| formula | symmetry | method | result |
|---|---|---|---|
| InGa3P4 | P3m1 | GFN1-xTB (tight binding) | conventional cell volume 185.2 Å³; number of formula units Z 1 |
| blue gold (AuIn2) | - | PET-MAD-S 1.6 (machine-learned potential) | volume of the conventional unit cell (Z = 4) 284.1 Å³ |
| cubic YInF6 | Fm-3m, #225 | DFT-LDA | cell volume (Z = 4) 581.9 Å³; volume per atom 18.19 Å³ |
| monoclinic TlAgZn7Be7S16 | Cm, #8 | r2SCANh | volume of the conventional unit cell 1144 Å³; number of atoms in the cell 64; volume per atom 17.87 Å³ |
| Hf5Mn4Ru | P4/mmm | r2SCAN meta-GGA | conventional cell volume (10 atoms) 176.6 Å³ |
| K2Hg3Sn2S8 | C2 | r2SCAN+D3(BJ) | unit cell volume (30 atoms) 820.0 Å³ |
| rhombohedral MgSnSe3 | R-3, #148 | DFT-LDA | volume of the conventional unit cell (hexagonal axes, 30 atoms) 727.4 Å³ |
| cubic MnRhNiSi | F-43m, #216 | r2SCAN meta-GGA | volume of the conventional unit cell 199.0 Å³; number of formula units Z 4; volume per atom 12.44 Å³ |